First-principles data

Dy₂Sm₃Mn₃C in #193 by PBE => volume of the unit cell (Z = 2) 425.7 Å³
Rb₃HgCr₂Ge₂ in #59 by PBE => cell volume V (Z = 2) 598.6 Å³, volume per atom 37.41 Å³
Ni₄Bi₃PTe₄ in #156 by rVV10 => conventional cell volume (Z = 1) 289.0 Å³
CdHg₂STe₂ in #156 by PET-MAD-S 1.6 (machine-learned potential) => volume of the conventional unit cell 192.3 Å³, number of formula units Z 1, volume per atom 32.05 Å³
PtTeS in #156 by r²SCAN+D4 => volume of the unit cell (3 atoms) 63.27 Å³
LiBiWO₆ in #74 by PET-MAD-S 1.6+D3(BJ) (machine-learned potential) => volume of the unit cell (36 atoms) 565.4 Å³
VN in #194 by PW91 => unit cell volume 34.53 Å³, number of formula units Z 2
PbFBr in #12 by r²SCAN+rVV10 => volume of the unit cell 318.4 Å³, number of atoms in the cell 12
V₃S in #121 by r2SCAN => unit cell volume (Z = 8) 399.7 Å³
Y₃ZnGa₃Ge₂ in #189 by r2SCAN => unit-cell volume (Z = 1) 179.8 Å³, volume per atom 19.98 Å³
Au4SnBi in F-43m by r2SCAN => volume of the conventional unit cell (24 atoms) 508.8 Å³, volume per atom 21.20 Å³
Pb₂VOF₆ in #15 by r²SCAN+U => conventional cell volume (80 atoms) 1177 Å³
CaPt₂GaPb in #129 by PBEsol => volume of the conventional unit cell 206.6 Å³, number of formula units Z 2, volume per atom 20.66 Å³
Cs₂BiReO₆ in #146 by r2SCAN => conventional cell volume (hexagonal axes, Z = 3) 618.9 Å³, volume per atom 20.63 Å³
YGa2N3 in P3m1 by PET-OMat-S (machine-learned potential) => conventional cell volume (Z = 1) 83.50 Å³, volume per atom 13.92 Å³
Sn(OH)Br in Pbam by r²SCAN+rVV10 => unit cell volume (Z = 8) 588.8 Å³
AuGe₃Te₄ in #44 by r²SCAN+rVV10 => volume of the conventional unit cell (16 atoms) 402.9 Å³
Al₂Pb in #164 by LAK => cell volume 69.23 Å³, number of atoms in the cell 3
Pt₅NiCu₆ in #71 by PET-OMat-S (machine-learned potential) => unit-cell volume 322.4 Å³, number of atoms in the cell 24
Cu₂NI in #5 by PBE+D4 => cell volume V (8 atoms) 160.3 Å³
RuFe₃C₄ in #146 by PET-OMat-S (machine-learned potential) => unit cell volume (hexagonal axes, Z = 3) 212.9 Å³, volume per atom 8.871 Å³
Cs₃SbS₂F₄ in #1 by r2SCAN => volume of the conventional unit cell 554.0 Å³, number of formula units Z 2, volume per atom 27.70 Å³
NiSc₂F₁₀ in #12 by r2SCAN => unit cell volume (Z = 2) 374.1 Å³
GaAl₂InAs₂PSb in #6 by M06-SX => unit-cell volume 198.3 Å³, number of formula units Z 1